MoRh2Zn (P4/mmm) / r²SCAN / states at the Fermi level per eV per atom of its element (Mo 4d): 0.84 / states at the Fermi level per eV per atom of its element (Rh 4d): 0.49 / states at the Fermi level per eV per atom of its element (Zn 3d): 0.016